compound; space group; method; result
La3Mg2Sc; Cmmm, no. 65; r²SCAN; "mean Bader charge (La) 0.51 e; mean Bader charge (Sc) -0.45 e; mean Bader charge (Mg) -0.54 e"
Pt7Sn2Sr3; R-3m, no. 166; r²SCAN; "mean Bader charge (Sr) 1.40 e; mean Bader charge (Pt) -0.79 e; mean Bader charge (Sn) 0.66 e"
La3Ni4Si2; C2/m, no. 12; r²SCAN; "mean Bader charge (La) 1.36 e; mean Bader charge (Ni) -0.80 e; mean Bader charge (Si) -0.45 e"
Fe2Y5Zn; I4/mcm, no. 140; r²SCAN; "mean Bader charge (Y) 1.25 e; mean Bader charge (Fe) -1.94 e; mean Bader charge (Zn) -2.36 e"
AgGaMg2S4; I-42m, no. 121; r²SCAN; "mean Bader charge (Ag) 0.41 e; mean Bader charge (Mg) 1.68 e; mean Bader charge (Ga) 1.34 e; mean Bader charge (S) -1.28 e"
AuCuMg4Rh2; R-3m, no. 166; r²SCAN; "mean Bader charge (Mg) 1.59 e; mean Bader charge (Rh) -1.79 e; mean Bader charge (Cu) -1.04 e; mean Bader charge (Au) -1.73 e"
Hf2ZrSi2; P4/mbm; r²SCAN; "mean Bader charge (Hf) 1.18 e; mean Bader charge (Zr) 1.02 e; mean Bader charge (Si) -1.70 e"
Ba2BiO6Sr; P2_1/c, no. 14; r²SCAN; "mean Bader charge (Ba) 1.59 e; mean Bader charge (Sr) 1.60 e; mean Bader charge (Bi) 2.59 e; mean Bader charge (O) -1.23 e"
Hf2Ni2Ti; Immm, no. 71; r²SCAN; "mean Bader charge (Hf) 1.26 e; mean Bader charge (Ti) 0.87 e; mean Bader charge (Ni) -1.69 e"
Al4AuPt3Sr2; P-4m2, no. 115; r²SCAN; "mean Bader charge (Sr) 1.42 e; mean Bader charge (Pt) -2.71 e; mean Bader charge (Au) -1.69 e; mean Bader charge (Al) 1.75 e"
B2Co5Sc3; P4/mbm, no. 127; r²SCAN; "mean Bader charge (Sc) 1.51 e; mean Bader charge (Co) -0.68 e; mean Bader charge (B) -0.56 e"
FeNb6Pt; Pm-3, no. 200; r²SCAN; "mean Bader charge (Nb) 0.50 e; mean Bader charge (Fe) -0.88 e; mean Bader charge (Pt) -2.14 e"
AuBa6IrPd2; R3, no. 146; r²SCAN; "mean Bader charge (Ba) 1.04 e; mean Bader charge (Ir) -1.94 e; mean Bader charge (Pd) -1.50 e; mean Bader charge (Au) -1.31 e"
C8H16N2O8S2; P-1, no. 2; r2SCAN+rVV10; "mean Bader charge (C) 0.93 e; mean Bader charge (H) 0.32 e; mean Bader charge (O) -1.26 e; mean Bader charge (N) -1.14 e; mean Bader charge (S) -0.04 e"
O6Pm2U; Immm, no. 71; r²SCAN; "mean Bader charge (Pm) 2.24 e; mean Bader charge (U) 2.98 e; mean Bader charge (O) -1.24 e"
Cs3LaNp2Te6; C2/m, no. 12; r2SCAN+rVV10; "mean Bader charge (Cs) 0.76 e; mean Bader charge (La) 1.76 e; mean Bader charge (Np) 1.69 e; mean Bader charge (Te) -1.24 e"
CuGa3Hf2; R-3m, no. 166; r²SCAN; "mean Bader charge (Hf) 1.14 e; mean Bader charge (Cu) -0.62 e; mean Bader charge (Ga) -0.55 e"
Sc6RuIn2; P-62m; r²SCAN; "mean Bader charge (Sc) 1.32 e; mean Bader charge (Ru) -3.45 e; mean Bader charge (In) -2.24 e"
FeSO4·4H2O; P21/c; r2SCAN+U+rVV10; "mean Bader charge (Fe) 1.57 e; mean Bader charge (H) 0.64 e; mean Bader charge (S) 4.07 e; mean Bader charge (O) -1.34 e"
Ag12GaMg7; R3m, no. 160; r²SCAN; "mean Bader charge (Mg) 1.57 e; mean Bader charge (Ag) -0.91 e; mean Bader charge (Ga) -0.04 e"
Ba2S6ScTi; R-3m, no. 166; r²SCAN; "mean Bader charge (Ba) 1.57 e; mean Bader charge (Sc) 1.82 e; mean Bader charge (Ti) 1.88 e; mean Bader charge (S) -1.14 e"
Pt4SrZn8; I4/mmm, no. 139; r²SCAN; "mean Bader charge (Sr) 1.39 e; mean Bader charge (Pt) -1.00 e; mean Bader charge (Zn) 0.33 e"
KSr3(CO3)4; R32; r²SCAN; "mean Bader charge (K) 0.89 e; mean Bader charge (Sr) 1.71 e; mean Bader charge (C) 2.39 e; mean Bader charge (O) -1.30 e"
Bi2PrRb3Se6; C2/m, no. 12; r2SCAN+rVV10; "mean Bader charge (Rb) 0.79 e; mean Bader charge (Pr) 1.90 e; mean Bader charge (Bi) 1.20 e; mean Bader charge (Se) -1.11 e"
Ag2PbGaF8; P2/m; r²SCAN; "mean Bader charge (Ag) 1.06 e; mean Bader charge (Pb) 1.63 e; mean Bader charge (Ga) 2.19 e; mean Bader charge (F) -0.74 e"
Ba2Au4Ge3Si; P-4m2; r²SCAN; "mean Bader charge (Ba) 1.31 e; mean Bader charge (Au) -0.81 e; mean Bader charge (Ge) 0.11 e; mean Bader charge (Si) 0.29 e"
Fr2I6NaYb; Fm-3m, no. 225; r2SCAN+rVV10; "mean Bader charge (Fr) 0.86 e; mean Bader charge (Na) 0.86 e; mean Bader charge (Yb) 1.78 e; mean Bader charge (I) -0.73 e"
Ag2Au3La2; Cmcm, no. 63; r²SCAN; "mean Bader charge (La) 1.65 e; mean Bader charge (Ag) -0.23 e; mean Bader charge (Au) -0.95 e"
LiAc2TcO6; P21/c; r²SCAN; "mean Bader charge (Li) 0.90 e; mean Bader charge (Ac) 2.29 e; mean Bader charge (Tc) 2.26 e; mean Bader charge (O) -1.29 e"
Y2Sc2Sn2C; I4/mmm; r²SCAN; "mean Bader charge (Y) 1.68 e; mean Bader charge (Sc) 1.58 e; mean Bader charge (Sn) -2.12 e; mean Bader charge (C) -2.27 e"
Mg8Ga3Ge2; Cmmm; r²SCAN; "mean Bader charge (Mg) 1.52 e; mean Bader charge (Ga) -2.09 e; mean Bader charge (Ge) -2.93 e"
AgFeSc3; P2_1/m, no. 11; r²SCAN; "mean Bader charge (Sc) 1.30 e; mean Bader charge (Fe) -1.73 e; mean Bader charge (Ag) -2.16 e"